Calculated properties

compound, system, method, total density-of-states effective mass at 300 K [m_e], effective DOS N_eff (T = 300 K) [×10¹⁹ per cm³], model-predicted Seebeck coefficient α at a doping level of 1e18 cm⁻³ and T = 300 K [μV/K], modeled (S²σ)_max at 300 K [μW/(cm K²)], optical dielectric constant, low-frequency dielectric constant ε(0)
corundum-type gallia, n-type conduction, PBEsol on HSE06 bands, 0.26, 0.33, -270, 5.8, 3.90, 14.5
4H-silicon carbide, p-type conduction, PBEsol on HSE06 bands + SOC, 2.0, 6.9, 550, 49, 6.40, 9.8